Within r2SCAN+U shifted to the HSE06 gap, orthorhombic MgCoF5 (magnesium cobalt fluoride) (space group Immm) is found to have a direct-transition absorption onset at α = 1 × 10⁴ cm⁻¹ of 4.48 eV, a calculated absorption threshold measured from the band-gap energy of 0.10 eV, a direct-transition absorption onset at α = 10 × 10⁴ cm⁻¹ of 5.22 eV, an α at 589 nm (direct transitions only) of 0.00 per μm and an ideal solar cell efficiency η (thickness L = 0.5 μm, direct absorption) of 0.0 %.